First-principles data

BiAlB₂O₆ (C2, No. 5); r2SCAN; cell volume per atom: 13.5 Å^3/atom
PdNi₃Si₄ (P2₁/m, No. 11); r2SCAN; F_vib(50 K): 46 meV/atom; F_vib(100 K): 44 meV/atom; F_vib(200 K): 32 meV/atom; F_vib(298 K): 11 meV/atom; F_vib(600 K): -94 meV/atom; F_vib(1000 K): -291 meV/atom
Sr(0001) on top of GaP(110); r2SCAN+rVV10 (remark: this method failed a lab check: work of separation); work of separation: 1.52 J m⁻²
IrBr₃ (C2/m, No. 12); r2SCAN+rVV10 and r2SCAN; frequency ω of the strongest infrared-active mode: 224 cm⁻¹; absolute infrared intensity of the most intense band: 31.0 km/mol; sum of infrared (IR) band intensities: 81.0 km/mol; highest polar longitudinal optical phonon frequency: 230 cm⁻¹
AlRuSc₄ (F-43m, No. 216); r2SCAN; electric field gradient V_zz at Ru: 5.81 ×10²¹ V/m²; Ru quadrupolar asymmetry parameter η_Q: 0.00; magnitude of the Ru quadrupole coupling constant: 64.6 MHz; frequency of the uppermost Ru NQR line: 19.4 MHz; electric field gradient V_zz at Al: 1.08 ×10²¹ V/m²; Al quadrupolar asymmetry parameter η_Q: 0.00
CsBrF6 (R-3m); PBEsol+D3(BJ) (remark: doubtful); average electron effective mass: 1.76 m₀
LiCsTeO₄ (F-43m, No. 216); v2-sregTM; average electron effective mass: 0.67 m₀
KLaSnSe4 (P21); r2SCAN+rVV10; potassium 3p occupation number per atom: 6.0; potassium 3p band centre (filled states only, valence band top at zero): -13.30 eV; lanthanum 5d occupation number per atom: 1.7; lanthanum 4f occupation number per atom: 0.2; lanthanum 4f band centre (filled states only, valence band top at zero): -1.07 eV; tin 5s occupation number per atom: 1.2